Computed values

Q: What does DFT (r2SCAN) give for a (110)-oriented C15 Mg₂Th surface?
A: The E_surf is 1.08 J/m2.

Task: estimate the DFT (r2SCAN) result for a (110)-oriented NiCo₂Fe₂ surface (I4mm, no. 107) (slab thickness = 3.5 Å).
Answer: E_surf 2.38 J/m2

Task: estimate the DFT (r2SCAN) result for the (01-12) surface of Y2Ti2Co15 (R-3m).
Answer: E_surf 2.12 J/m2

Task: estimate the DFT-PBEsol result for a (111̄)-oriented AuBiCeSrO₆ surface (Pm, no. 6).
Answer: E_surf 0.84 J/m2

Q: What does DFT-PBEsol give for the (010) surface of PtNiCu2Al6 (Cm) (6.2 Å film)?
A: The E_surf is 1.50 J/m2.

Q: What does DFT (r2SCAN) give for a (100)-oriented antiperovskite InLa₃O surface?
A: The E_surf is 0.90 J/m2.

Task: estimate the DFT (r2SCAN) result for the (0001) face of vanadium hemicarbide (V₂C) (P3̄m1, no. 164).
Answer: E_surf 2.96 J/m2

Q: What does DFT-PBEsol give for a (001)-oriented GaInRh₂ surface (P4/mmm, no. 123)?
A: The E_surf is 1.59 J/m2.

Task: estimate the PET-OMat-S (machine-learned potential) result for a (101̄0)-oriented Ni₃Pd surface (R3̄m, no. 166) (slab thickness = 3.7 Å).
Answer: E_surf 1.93 J/m2

Task: estimate the DFT (r2SCAN) result for a (101̄0)-oriented AlV₃C₂ surface (P6₃/mmc, no. 194) (terminated by 0.5 Al (out of VAl), with V (out of VC), C (out of VC), VAl₀.₅ (out of VAl) and VC beneath).
Answer: E_surf 2.20 J/m2

Q: What does r2SCAN+rVV10 give for a (201̄)-oriented Pb₂Ag₃Cl₇ surface (Cm, no. 8)?
A: The E_surf is 0.36 J/m2.

Q: What does DFT-PBEsol give for the (103) surface of Co2Rh (Pnma)?
A: The E_surf is 2.67 J/m2.